{"compound": "Pt5GaSn", "space_group": "P4/mmm", "method": "DFT (r2SCAN)", "ε_1 at 633 nm": -3.3, "Im(ε) at 633 nm": 28}